Simulation summary

DFT-r2SCAN predicts that a (110)-oriented surface of OsSc2Li (Fm-3m) has a work function of 3.67 eV.

r2SCAN+rVV10 gives ThBi2O4Se (P4/mmm) an enthalpy of formation of -2.25 eV atom⁻¹.